## Y₄ZnSi₃ [P4/mmm]
DFT-PBEsol results
E_form: -0.5 eV per atom

## KMgN₃O₆ [R3]
DFT (r2SCAN) results
minimum optical phonon frequency ω_min at the Γ point (imaginary modes negative): 85.47 cm-1
direction-averaged optical dielectric constant: 2.624
direction-averaged n(0): 1.620
linear birefringence (e-ray index minus o-ray index): -0.010

## CdF4 [C2/m]
r²SCAN+rVV10 results
electric field gradient (EFG) Vzz at cadmium nuclei: 12.0 ×10²¹ V/m²
ηQ(Cd): 0.04

## Hg₂P₂O₇·2H₂O [P1̄], H interstitial (Hᵢ)
r²SCAN with HSE06 band edges results
(+1/-1) CTL above the VBM: 3.07 eV
(+1/-1) CTL below the CBM: 0.71 eV

## VSbO₅ [Pnma]
r²SCAN+U+rVV10 results
rigidity modulus: 42 GPa
elastic modulus: 104 GPa

## Y₄PdGe₃ [Pmm2]
DFT (r2SCAN) results
E_form: -0.9 eV per atom

## Rb₄LiAg₃F₁₂ [Im3̄m]
DFT (r2SCAN) results
separation of the two highest valence bands in the VBM spin channel: 0.45 eV

## Cs₃Nb₂Br₉ [P6₃/mmc]
r²SCAN+rVV10 results
rigidity modulus: 9.3 GPa
elastic modulus: 23.4 GPa
Poisson ratio: 0.26
mass per unit volume: 4.67 g/cc
bulk modulus −V(∂P/∂V): 16.2 GPa
universal anisotropy index (5G_V/GR + KV/KR − 6): 0.11